Computed values

We ran DFT-r2SCAN on LaAgBiO in P4/nmm, #129 and found that its Bi 6s orbital occupancy per atom is 1.8, its mean energy of the filled bismuth 6s states measured from the Fermi level is -10.88 eV, its Bi 6p orbital occupancy per atom is 3.8, its mean energy of the filled bismuth 6p states measured from the Fermi level is -2.08 eV, its O 2p orbital occupancy per atom is 4.7 and its mean energy of the filled oxygen 2p states measured from the Fermi level is -4.43 eV. When La2Pt in C2/m is calculated with DFT-r2SCAN, the net magnetic moment μ is 0.16 μB per atom. We ran DFT-r2SCAN on V2MoCr in P4/mmm and found that its calculated band-gap energy is 0.00 eV. We ran DFT-HSE06 on TiWPtAl₃ in Amm2, #38 (-2% uniaxial strain along [010]) and found that its D(E) averaged from about 0.2 eV below to about 0.2 eV above EF is 0.194 states/eV per atom, its elastic strain energy is 2.815 meV per atom and its uniaxial tensile stress (negative in compression) is -3.140 GPa. We ran r2SCAN+rVV10 on Y₆PtTe₃Se₂ in C2/m, #12 and found that its saturation magnetization is 0.016 T and its spin polarization of the density of states at the Fermi level is -7 %. When Hf₂PbSiO₈ in Cmm2, #35 is calculated with DFT-PBEsol, the lowest zone-centre optic mode frequency (negative when imaginary) is 55.57 1/cm. When Cs₃Tl₃VBr₈ in R-3m, #166 is calculated with r2SCAN+U+rVV10, the net magnetic moment μ is 0.00 μB per atom. When Mn₄(PO₄)₃ in Cc, #9 is calculated with r2SCAN+U, the elastic stiffness constant C44 is 34.2 GPa, the elastic stiffness constant C55 is 35.6 GPa, the elastic stiffness constant C66 is 23.5 GPa, the elastic stiffness constant C15 is 0.6 GPa, the elastic stiffness constant C25 is -12.1 GPa and the elastic stiffness constant C35 is -0.5 GPa. We ran DFT-r2SCAN on Gd6Zn23 in Fm-3m (remark: metallic, and in good metals electrons carry most of the heat) and found that its B/G ratio is 1.80, its longitudinal wave velocity is 4.18 km/s, its vt is 2.36 km/s, its vm is 2.63 km/s, its characteristic Debye temperature Θ is 302 K and its κL,min is 0.74 W/(m·K). When B on Mg's site next to B on Mg's site in MgO in Fm-3m is calculated with DFT-HSE06, the metastable trap level Et − Ev (+2/+1) is 4.51 eV, the metastable trap depth Ec − Et (+2/+1) is 2.03 eV, the metastable trap level Et − Ev (+1/0) is 2.94 eV and the metastable donor ionization energy (+1/0) is 3.61 eV. When Mg₄VO₅ in I4/m, #87 is calculated with DFT-HSE06, the net magnetic moment μ is 0.00 μB per atom. When SrHg₃Ga in I4mm, #107 (-0.75% uniaxial strain along [100]) is calculated with DFT-HSE06, the calculated band-gap energy is 0.00 eV. When Y₄SnBi₂ in I-42d, #122 is calculated with DFT-r2SCAN, the average yttrium spin moment with its induced spin polarisation included is 0.50 μB. When Cu₇Al in Fm-3m, #225 is calculated with DFT-PBEsol, the D(E) averaged from about 0.2 eV below to about 0.2 eV above EF is 0.255 states/eV per atom. We ran DFT-r2SCAN on Fr₄SeS₅ in Cm, #8 and found that its lowest zone-centre optic mode frequency (negative when imaginary) is 22.07 1/cm, its ε∞ (isotropic average) is 3.745 and its mean long-wavelength refractive index is 1.935. When Mg₃Te₄O₁₁ in P-1, #2 is calculated with DFT-r2SCAN, the calculated minimum vertical gap between the valence and conduction bands is 3.48 eV and the calculated Eg^SOC is 3.37 eV. We ran DFT-PBEsol on Ba₅TaSb₃O₁₅ in P3m1, #156 and found that its calculated band-gap energy is 1.07 eV. When a native Zr interstitial (Zrᵢ) in Zr₅Ti₇O₂₄ in Pc, #7 is calculated with r2SCAN with HSE06 band edges (remark: further charges may be stable), the trap depth Ec − Et (+4/+3) is 1.20 eV, the trap level Et − Ev (+3/+2) is 4.03 eV and the trap depth Ec − Et (+3/+2) is 0.81 eV. We ran r2SCAN+rVV10 on Tb₆IrI₁₀ in P-1, #2 and found that its energy offset ΔE to the next same-spin valence band is 0.01 eV. When CsPa(AsO₄)₂ in P-3m1, #164 is calculated with DFT-HSE06, the calculated minimum vertical gap between the valence and conduction bands is 4.71 eV, the calculated Eg^SOC is 4.57 eV and the calculated direct gap Eg,dir with spin-orbit coupling included is 4.57 eV. We ran DFT-r2SCAN on LaAlUO₆ in P-31c, #163 and found that its principal EFG component Vzz at the La site is -7.68 ×10²¹ V/m², its EFG asymmetry (La) is 0.00, its magnitude of the La quadrupole coupling constant is 38.3 MHz, its maximum lanthanum nuclear quadrupole resonance (NQR) frequency is 8.20 MHz, its principal EFG component Vzz at the Al site is -0.104 ×10²¹ V/m² and its EFG asymmetry (Al) is 0.00. We ran DFT-HSE06 on Au₉CuIn₂ in P4/mmm, #123 and found that its D(E) averaged from about 0.4 eV below to about 0.4 eV above EF is 0.266 states/eV per atom. We ran r2SCAN+rVV10 with HSE06 band edges on a native Se interstitial (Seᵢ) in orthorhombic dibismuth triselenide in Pnma, #62 (in the growth that favours it most) (remark: further charges may be stable) and found that its ΔHf (EF = E_VBM + Eg/2) is 1.10 eV. When CoMnAlO₄ in P4₁22, #91 (at 300 K) is calculated with r2SCAN+U, the phonon frequency at which cumulative κ_lat reaches 50% of the total is 84 1/cm and the phonon frequency at which cumulative κ_lat reaches 90% of the total is 147 1/cm.